Q: What does SevenNet-l3i5 (machine-learned potential) give for Pd$_{8}$Ag (space group I4/mmm)?
A: The elastic constant C44 is 71.43 GPa, the highest zone-centre vibration of the computed cell is 166.2 cm⁻¹, the Poisson's ratio (Hill average) is 0.365, the longitudinal speed of sound in a polycrystal is 4.433 km/s, the transverse speed of sound in a polycrystal is 2.043 km/s and the elastic Debye temperature is 273.4 K.

Task: estimate the PET-MAD-S 1.6 (machine-learned potential) result for Ga$_{6}$AlN$_{7}$ (space group R3m).
Answer: elastic constant C44 98.12 GPa, Poisson's ratio (Hill average) 0.254, Vickers hardness (empirical estimate) 17.09 GPa, longitudinal speed of sound in a polycrystal 7.733 km/s, transverse speed of sound in a polycrystal 4.443 km/s and elastic Debye temperature 655.9 K

Task: estimate the PET-MAD-S 1.6 (machine-learned potential) result for NbW$_{4}$Mo$_{5}$ (space group P4/mmm).
Answer: elastic constant C44 86.80 GPa, Poisson's ratio (Hill average) 0.300, longitudinal speed of sound in a polycrystal 4.942 km/s, transverse speed of sound in a polycrystal 2.639 km/s and elastic Debye temperature 347.9 K

Q: What does PET-OMAD-S (machine-learned potential) give for BaCu$_{2}$InS$_{4}$ (space group I$\bar{4}$2m)?
A: The elastic constant C44 is 19.79 GPa, the Poisson's ratio (Hill average) is 0.338, the longitudinal speed of sound in a polycrystal is 4.283 km/s, the transverse speed of sound in a polycrystal is 2.119 km/s and the elastic Debye temperature is 254.3 K.

Q: What does PET-MAD-S 1.6 (machine-learned potential) give for ordered Ga$_{0.6}$Al$_{0.4}$P$_{0.8}$As$_{0.2}$ (space group R3m)?
A: The elastic constant C44 is 40.81 GPa, the Poisson's ratio (Hill average) is 0.246, the Vickers hardness (empirical estimate) is 6.980 GPa, the longitudinal speed of sound in a polycrystal is 6.108 km/s, the transverse speed of sound in a polycrystal is 3.543 km/s and the elastic Debye temperature is 425.4 K.